Computed values

triclinic ZnGe2O5 in P-1, No. 2
functional: r²SCAN
V/N: 10.4 Å³ per atom

monoclinic C18H11F in P2_1, No. 4
functional: r2SCAN+rVV10
energy above the ground-state hull: 279 meV per atom
cohesive energy: 5.45 eV per atom
theoretical density: 1.35 g/cm^3

Co3Pt2Al, (110) thin film, about 8 Å thick ({110} on the underlying tetragonal axes), with Mn for the outermost Al
functional: r²SCAN
degree of spin polarisation around E_F: -28.39 %
highest spin moment of any atom: 3.773 μ_B

tetragonal hafnium orthosilicate in I4_1/amd, No. 141, vacancy–F complex (v_Hf–F_O)
functional: HSE06
E_b (neutral defects, energy released on pairing): 6.05 eV

Nb2Ru5Ge in Pbam, 99Ru Mössbauer spectrum
functional: r²SCAN
average isomer shift relative to Ru metal: -0.14 mm/s

tetragonal YNbO4 in I41/a, Te substituting for Nb, 1 in 10
functional: r2SCAN+rVV10
total magnetization of the cell: 1 μ_B
highest spin moment of any atom: 0.166 μ_B

monoclinic vanadium tetrafluoride in C2/c, No. 15
functional: r2SCAN+U+rVV10
Curie temp.: 2.6 K
magnetic ordering temperature in the mean-field approximation: 8.9 K
Weiss constant θ: 8.9 K
magnon bandwidth W: 9.2 meV
D_sw: 3.0 meV Å²
exchange stiffness: 0.02 pJ/m

triclinic ordered SrHf0.25Zr0.75O3 in P-1, No. 2, at 600 K
functional: r²SCAN
lattice thermal conductivity (k_L): 2.2 W m⁻¹ K⁻¹
lattice thermal conductivity κ_l in the absence of isotopic disorder: 2.2 W m⁻¹ K⁻¹
lattice thermal conductivity at a crystallite size of 100 nm: 1.9 W m⁻¹ K⁻¹
thermal diffusivity of the lattice: 0.76 mm²/s
constant-volume heat capacity: 2.83 MJ/(m³ K)
heat-capacity-weighted anharmonic linewidth (% of frequency): 6.9